DFT results

HSE06 run on InKRb2IBr3 (space group Pm) finished: highest zone-center phonon frequency of the computed cell = 117.7 1/cm, energy relative to the composition-weighted average of Rb2KInBr4 and Rb2KInI4 in their P2/m forms = 7.322 meV per atom
PBEsol run on InHgSbS (space group Cm) finished: highest zone-center phonon frequency of the computed cell = 285.3 1/cm
r2SCAN run on Ni10SiGe (space group P-1) (remark: doubtful) finished: highest zone-center phonon frequency of the computed cell = 315.1 1/cm